CrB-type BNb (Cmcm, #63) / r²SCAN0 / unit cell volume (Z = 4) 90.00 Å³ / volume per atom 11.25 Å³
orthorhombic ordered Mg0.5Hg0.5Te (Pmn21, #31) / mBEEF / unit cell volume 273.7 Å³ / number of atoms in the cell 8
orthorhombic AgTeTl (Pnma, #62) / DFT-PBEsol / unit cell volume 321.8 Å³ / number of formula units Z 4
triclinic CaNb2S6 (P1, #1) / DFT-r2SCAN / unit cell volume (Z = 7) 1450 Å³
trigonal SSnTe (P3m1, #156) / PBE+D3(BJ) / unit cell volume 156.4 Å³ / number of atoms in the cell 6
Ca2BeN2 (Ibam) / DFT-r2SCAN / unit cell volume (Z = 4) 244.0 Å³ / volume per atom 12.20 Å³
tetragonal BiSc4SeTe2 (I4/mmm, #139) / DFT-PBEsol / unit cell volume 379.5 Å³ / number of formula units Z 2 / volume per atom 23.72 Å³
monoclinic GeHfO4 (Pc, #7) / SevenNet-0 (machine-learned potential) / unit cell volume 128.8 Å³ / number of atoms in the cell 12 / volume per atom 10.73 Å³
monoclinic GaSe6Sn4 (Cc, #9) / r²SCAN+rVV10 / unit cell volume 1299 Å³ / number of formula units Z 4
tetragonal AsMn2SiSr (P4/mmm, #123) / DFT-r2SCAN / unit cell volume (10 atoms) 204.2 Å³
Pb2CdSnSe4 (P2/m) / rVV10 / unit cell volume 227.4 Å³ / number of atoms in the cell 8
ZrTi2Pd5 (P4/mmm) / DFT-PBEsol / unit cell volume (8 atoms) 125.9 Å³
monoclinic LaSSe (C2/m, #12) / DFT-r2SCAN / unit cell volume 336.5 Å³ / number of formula units Z 4
LiScCl3 (Fddd) / DFT-r2SCAN / unit cell volume (80 atoms) 1678 Å³
Cu2GeO3 (Cc) / SevenNet-l3i5 (machine-learned potential) (remark: doubtful: it relaxed to a cell whose proportions differ from the given one's by over 8%) / unit cell volume 316.3 Å³ / number of formula units Z 4
monoclinic BiSb3Te6 (C2/m, #12) / PBE+D3(BJ) / unit cell volume (Z = 4) 1278 Å³
monoclinic AsCa2O7V (Cm, #8) / DFT-r2SCAN / unit cell volume (22 atoms) 320.3 Å³
rhombohedral KO3RbSn2 (R-3m, #166) / MACE-MPA-0 (machine-learned potential) / unit cell volume (hexagonal axes, Z = 3) 514.8 Å³ / volume per atom 24.51 Å³
hexagonal CdO6Sc2Sn (P-6m2, #187) / DFT-PBEsol / unit cell volume 131.6 Å³ / number of atoms in the cell 10
monoclinic Mg2O8V3 (C2/m, #12) / DFT-PBEsol / unit cell volume (26 atoms) 264.3 Å³
rhombohedral AlCo (R-3m, #166) / DFT-PBEsol / unit cell volume (hexagonal axes, Z = 3) 72.15 Å³
Li3Ca2Mg (P63/mmc) / DFT-PBE / unit cell volume 330.8 Å³ / number of formula units Z 2
cubic Na2O (Pn-3m, #224) / DFT-PBE / unit cell volume 131.0 Å³ / number of atoms in the cell 6
tetragonal Ge3LaNi (I4mm, #107) / DFT (LDA) / unit cell volume 178.4 Å³ / number of formula units Z 2 / volume per atom 17.84 Å³
tetragonal GeSe5Sr4 (I4, #79) / r²SCAN+rVV10 / unit cell volume 585.6 Å³ / number of formula units Z 2
tetragonal CuGdOSe (P4/nmm, #129) / DFT-HSE06 / unit cell volume (Z = 2) 135.3 Å³
MoRu5 (P-62m) / MS0 / unit cell volume 82.28 Å³ / number of atoms in the cell 6
tetragonal BeO (P42/mnm, #136) / Tersoff (force field) / unit cell volume 63.48 Å³ / number of atoms in the cell 8
tetragonal Ba4HfO8Pb2 (I4/mmm, #139) / DFT-HSE06 / unit cell volume 591.1 Å³ / number of formula units Z 2
La6AgTe8 (R-3) / r²SCAN+rVV10 / unit cell volume (hexagonal axes, Z = 3) 1505 Å³
monoclinic LaLuN6W2 (Pc, #7) / r²SCAN+rVV10 / unit cell volume 245.2 Å³ / number of formula units Z 2 / volume per atom 12.26 Å³
monoclinic CuRhSm2 (P21/m, #11) / DFT-r2SCAN / unit cell volume 178.1 Å³ / number of atoms in the cell 8